Simulation summary

crystal & observed & theory & calculated bandgap [eV] \\
\hline
rock-salt RbCl & band gap 8.5 eV (rock salt, mostly low-temperature values) & vdW-DF3-opt2 & 4.8 \\